Formula, Symmetry, System, Theory, Remark, Result
CaAgScF6, "P42nm, No. 102", negative charge carriers (e⁻), r2SCAN with spin–orbit coupling, -, maximum PF/τ at 600 K 9.5 ×10¹⁰ W/(m K² s); maximum PF/τ at 900 K 16 ×10¹⁰ W/(m K² s)
substitutional Tl impurity (Ge or Si site) at the Si0.5Ge0.5-on-Si(111) interface, -, 0.65×10¹⁴ atoms/cm², r²SCAN, the alloy is an ordered stand-in, solute segregation energy ΔE_seg referenced to a bulk-like site in Si -0.15 eV; bulk-to-interface segregation energy ΔE_seg (Si0.5Ge0.5 bulk reference) 0.05 eV
Y3IrIn3Si2, "P-62m, No. 189", -, r²SCAN, -, minimum In–Si interatomic distance 2.77 Å; minimum Ir–In interatomic distance 2.79 Å; minimum Y–Ir interatomic distance 2.93 Å
Sr3Ga2O6, "I4/mmm, No. 139", "Ga antisite on the Sr site (Ga_Sr), Wyckoff site 2a, x = 0, y = 0, z = 0", HSE06, -, (+/0) thermodynamic transition level above the valence band edge 2.83 eV; donor ionization energy (+/0) 0.02 eV
Ta2NbSe12I, "P-421c, No. 114", -, PBEsol, -, cell volume per atom 26 Å^3/atom
Sc6IrAg5, "Cmmm, No. 65", -, r²SCAN, -, R(450 nm) 33 %; R(550 nm) 38 %; R(633 nm) 50 %; R(650 nm) 52 %
AgCu2TaSe4, P-42m, Cu on Ta's site, DD-RSH-CAM, further charges may be stable, (+/-) thermodynamic transition level above the valence band edge 0.78 eV; (+/-) thermodynamic transition level below the conduction band edge 2.03 eV; (-/2-) thermodynamic transition level above the valence band edge 1.69 eV; (-/2-) thermodynamic transition level below the conduction band edge 1.13 eV; (2-/3-) thermodynamic transition level above the valence band edge 2.34 eV; (2-/3-) thermodynamic transition level below the conduction band edge 0.47 eV
RaPbF4, "P4/nmm, No. 129", -, r2SCAN+rVV10, -, electron affinity of an isolated layer 0.73 eV; monolayer thickness excluding van der Waals radii 8.28 Å; lattice strain on going from bulk to free-standing monolayer -1.0 %; bulk interlayer spacing 10.25 Å; shortest interlayer contact 3.36 Å
Zn3N2, R-3c, -, PBEsol, -, D(E) averaged from about 0.2 eV below to about 0.2 eV above E_F 0.049 states/eV per atom; shear modulus (VRH average) 47.94 GPa; Hill-averaged Young's modulus 130.2 GPa; elastic stiffness coefficient c11 263.8 GPa; elastic stiffness coefficient c12 122.3 GPa; elastic stiffness coefficient c13 110.5 GPa
Cd2ZnSe3, "Imm2, No. 44", "Zn antisite on the Cd site (Zn_Cd), Δμ at the growth limit of lowest defect ΔH_f", r2SCAN+rVV10 with HSE06 band edges, -, defect formation enthalpy with the Fermi energy at midgap 0.04 eV
TiAuZnGa, "Pmmm, No. 47", -, SG4, without LO-TO splitting, highest Γ-point phonon frequency 271 1/cm
Rb2Sc2HfO6, "P63/mcm, No. 193", -, r²SCAN, -, modulus of rigidity 39 GPa; E 101 GPa